Simulation summary

formula; space group; theory; electron-phonon coupling constant λ
Tb₄N₃; I4/mmm, #139; linear response in r2SCAN; 0.34
SrCa3Al3Si5; Pmm2; linear response in r2SCAN; 0.83